Calculated properties

r²SCAN gives Rh3Sb4Sr2 (Fmmm) a shear modulus of elasticity of 30.4 GPa, a Young's modulus (Y) of 75.2 GPa, a Poisson's ratio of 0.24, a density ρ of 7.43 g/cm3, a hydrostatic bulk modulus of 46.3 GPa and a universal anisotropy factor AU of 0.29.